First-principles data

When CuNbO₄ [#140] is calculated with PET-MAD, harmonic, at constant volume, on a structure that the potential relaxed and DFT didn't, the harmonic heat capacity at 298 K by a learned potential is 109.8 J/(mol K).

We ran PBEsol+DMFT on Nb2InC [R-3m] and found that its electronic heat capacity coefficient γ is 4.828 mJ/(mol K²). Measurements on Nb2InC (P63/mmc) find a Sommerfeld coefficient of 12.6 mJ/(mol K²) (polycrystal, low-temperature heat capacity).

When MoNbSeTe₃ [#156] is calculated with PBEsol+DMFT, the electronic heat capacity coefficient γ is 11.382 mJ/(mol K²).

We ran PBEsol+DMFT on an YPd₂Sn(10-10) slab [#194] (3.9 Å film) and found that its electronic heat capacity coefficient γ is 4.496 mJ/(mol K²).

We ran r2SCAN+rVV10 on Nb₂PdTe₆ [#12] and found that its energy above hull is 9 meV/atom, its cohesive energy is 4.14 eV/atom, its states at Fermi level is 0.25 per eV per atom, its unenhanced Sommerfeld coefficient is 5.22 mJ/(mol K²), its density is 7.15 g/cm³ and its formation energy with spin-orbit coupling is -0.469 eV/atom.

When BaB2Se6 [Cmce] is calculated with r2SCAN, the vibrational entropy (50 K) is 61.2 J/(mol K), the vibrational entropy (100 K) is 135.0 J/(mol K), the vibrational entropy (200 K) is 239.4 J/(mol K), the vibrational entropy (298 K) is 313.2 J/(mol K), the vibrational entropy (600 K) is 457.2 J/(mol K) and the vibrational entropy (1000 K) is 568.8 J/(mol K).

When tritin tetraoxide (Sn3O4) [#55] is calculated with r2SCAN, the vibrational entropy (50 K) is 19.6 J/(mol K), the vibrational entropy (100 K) is 55.3 J/(mol K), the vibrational entropy (200 K) is 120.4 J/(mol K), the vibrational entropy (298 K) is 172.9 J/(mol K), the vibrational entropy (600 K) is 282.8 J/(mol K) and the vibrational entropy (1000 K) is 368.9 J/(mol K).

We ran r2SCAN on SrSn [Cmcm] and found that its energy above hull is 0.0 meV/atom, its cohesive energy is 3.32 eV/atom, its states at Fermi level is 0.37 per eV per atom, its unenhanced Sommerfeld coefficient is 1.74 mJ/(mol K²), its density is 4.91 g/cm³ and its formation energy with spin-orbit coupling is -0.797 eV/atom. In experiments on SrSn (Cmcm), the density is 5.02 g/cm³ (CrB type, X-ray diffraction).